Na3Co2O5 (C2/m, No. 12) / r²SCAN+U (remark: the magnetic order is undecided) / net magnetic moment per formula unit: 0.00 μB